Calculated properties

Li₃AlS₃ (Cmc2₁) was studied in r2SCAN+rVV10, where its magnetic moment equals 0.00 μB/formula unit.